Computed values

compound; symmetry; theory; states at the Fermi level [per eV per atom]
CaZrSb₂ (calcium zirconium antimonide); R-3m, rhombohedral; r²SCAN+rVV10; 0.20